Calculated properties

With r2SCAN+D4, we obtain for T′-neodymium copper oxide (remark: with HSE06's ε∞) a highest Γ phonon frequency (with NAC) of 627 cm-1.